Calculated properties

With r2SCAN with HSE06 band edges, we obtain for N on Se's site in RuSe2 in Pa-3 (in the growth that favours it most) (remark: further charges may be stable) a defect formation energy of the +3 charge state for EF at the valence band edge of 1.65 eV, a defect formation energy of the +2 charge state for EF at the valence band edge of 2.18 eV, a defect formation energy of the +1 charge state for EF at the valence band edge of 2.93 eV, a defect formation energy of the 0 charge state for EF at the valence band edge of 4.05 eV and a defect formation energy of the -1 charge state for EF at the valence band edge of 5.03 eV.
Calculations on AlBaGeIn2 in Imm2 with HSE06 yield a V/N of 26.8 Å³/atom.
Calculations on Ca2Ge3InPt4 in P-4m2 with r2SCAN yield a ρλ along the worst axis of 37.7 ×10⁻¹⁶ Ω m².
With SevenNet-l3i5 (machine-learned potential), we obtain for Pb5SnS3Te3 in P3m1 a V/N of 30.6 Å³/atom.
Calculations on bilayer CaB2Se6 with r2SCAN+rVV10 (remark: this method failed a lab check: work of separation) yield an interlayer separation energy of 0.343 J/m².
With r2SCAN+rVV10, we obtain for C11H11BrS3Si in P-1 a shortest C–H bond length of 1.08 angstrom, a closest C–C contact distance of 1.36 angstrom, a shortest C–S bond length of 1.71 angstrom, a shortest Si–C bond length of 1.86 angstrom and a shortest C–Br bond length of 1.89 angstrom.
Calculations on BiCl6Y in C2 with r2SCAN+rVV10 yield a hole effective mass at 19° from the normal to the bc plane of 2.1 mₑ, a hole effective mass at 19° from the c axis of 4.4 mₑ and a b-axis hole effective mass of 5.7 mₑ.
With r2SCAN, we obtain for the (116) surface of Cu10Hg3Zn2Ge5S20 in C2 (remark: may be polar) a surface energy γ of 0.54 J/m².
With r2SCAN, we obtain for Ba4GaO8Ta in Cmmm an ω_max of 762 cm-1, a centroid of the phonon DOS of 271 cm-1, a Debye temperature from the first moment of the phonon density of states of 520 K, a width of the largest phonon bandgap of 68 cm-1, a zero-point energy of 50.4 meV atom⁻¹ and a specific heat at constant volume at 298 K of 0.317 J/(g K).
Calculations on BaPd6Al12 in R-3m with r2SCAN yield an EFG tensor eigenvalue Vzz for Ba of 4.31 ×10²¹ V/m², an EFG asymmetry (Ba) of 0.00, a magnitude of CQ(Ba) of 24.6 MHz, a highest Ba NQR frequency of 12.3 MHz, an EFG tensor eigenvalue Vzz for Pd of -1.84 ×10²¹ V/m² and an EFG asymmetry (Pd) of 0.96.
With r2SCAN+rVV10, we obtain for MgInGaSe4 in I-4 an electron effective mass m* of 0.22 mₑ.
Calculations on AgF11Pd2 in Ibam with r2SCAN+rVV10 (remark: elastically unstable) yield a C44 of -3.6 GPa, a C55 of 5.7 GPa and a C66 of 16.2 GPa.
Calculations on a neutral vacancy on the Br sublattice in AlBrI2 in Cm (supercell of 36 atoms) with r2SCAN+D3(BJ) yield a net μ_spin per cell of 1 Bohr magnetons and a largest single-site spin moment (m_max) of 0.324 Bohr magnetons.
Calculations on Cd4Hg3MgSe8 in P3m1 with r2SCAN yield a directional harmonic mean hole mass ⟨1/mh*⟩⁻¹ of 0.173 mₑ.
With PBEsol, we obtain for CrMoNi8 in P4/m a softest optical mode frequency at q = 0 (negative if unstable) of 160.3 cm-1.
With MS-PBEl, we obtain for Cl6Cs2Ta in P-3m1 (fixed Cs2TaBr6 cell) a N(E) within ~0.2 eV of EF of 1.615 states/eV per atom.